{"compound": "ordered LaOI0.25Cl0.75", "space_group": "#99", "method": "r2SCAN+rVV10", "unit cell volume (12 atoms) [Å³]": 251.8, "volume per atom [Å³]": 20.98}